Simulation summary

r²SCAN+U run on FeTiWO6 (iron titanium tungsten oxide) (No. 102) finished: total magnetic moment = 0.00 μB/formula unit
DFT (r2SCAN) run on Na3V3RhO8 (sodium vanadium rhodium oxide) (No. 12) (remark: another spin order may be lower) finished: total magnetic moment = 1.08 μB/formula unit
optB88-vdW run on HfNbTi2O8 (Cmm2) (remark: another spin order may be lower) finished: total magnetic moment = 0.83 μB/formula unit
DFT (r2SCAN) run on Sr4Re7O28Cl (No. 1) finished: total magnetic moment = 0.00 μB/formula unit
r²SCAN+U+rVV10 run on MoCl4 (molybdenum chloride) (No. 162) finished: total magnetic moment = 0.00 μB/formula unit
revTPSS run on ZrCl3 (zirconium chloride) (No. 193) (remark: it relaxed far from the starting structure) finished: total magnetic moment = 0.00 μB/formula unit
DFT (r2SCAN) run on natisite-type Li2TiSiO5 finished: total magnetic moment = 0.00 μB/formula unit
DFT-PBEsol run on ZrRu2N (zirconium ruthenium nitride) (No. 129) finished: total magnetic moment = 0.32 μB/formula unit
vdW-DF run on Cu-Co-Pt-Ni compound Cu4CoPtNi2 (No. 123) (remark: another spin order may be lower) finished: total magnetic moment = 2.43 μB/formula unit
DFT (r2SCAN) run on Zr2ON2 (No. 71) finished: total magnetic moment = 0.00 μB/formula unit
DFT (r2SCAN) run on FeGaAl (Pmmm) finished: total magnetic moment = 0.00 μB/formula unit
DFT (r2SCAN) run on Co-Ni-Al compound Co2NiAl3 (No. 164) finished: total magnetic moment = 1.58 μB/formula unit
hybrid DFT (HSE06) run on Cs2RbVOF5 (No. 107) finished: total magnetic moment = 1.0 μB/formula unit
DFT (r2SCAN) run on Li-Ag-Al compound Li2AgAl (No. 216) finished: total magnetic moment = 0.00 μB/formula unit
DFT (LDA) run on ReSnS2Te2 (No. 187) finished: total magnetic moment = 0.00 μB/formula unit
r²SCAN+rVV10 run on K2LuF5 (potassium lutetium fluoride) (No. 63) finished: total magnetic moment = 0.00 μB/formula unit